Simulation summary

Pt2Mo-type VNi2 in Immm; r2SCAN+rVV10; work of adhesion to MgO(001) by r2SCAN+rVV10: 1.07 J/m²; energy of the interface with MgO(001) by r2SCAN+rVV10: 3.02 J/m²; wetting ratio with MgO(001) by r2SCAN+rVV10: 0.19
W4Re in I4/mmm, no. 139, partner: MgO(001); r2SCAN+rVV10; work of adhesion to MgO(001) by r2SCAN+rVV10: 2.88 J/m²